* Na2Sr2HgPo2Te (space group R-3m, rhombohedral): G0W0 with spin-orbit coupling theoretical band gap 1.76 eV